Computed values

crystal & symmetry & system & functional & remark & result \\
\hline
B substituting for Ge or Si at the Ti₅Si₃(0001)/Si₀.₅Ge₀.₅(111) interface & - & 1.88×10¹⁴ per cm² & HSE06 & another sort of site lies lower; an idealized interface; the same calculation in r2SCAN failed its lab check & electron barrier 0.56 eV; hole barrier 0.36 eV \\
NbRhNi₄ & F4̄3m, No. 216 & - & PBEsol & - & formation energy -0.28 eV/atom \\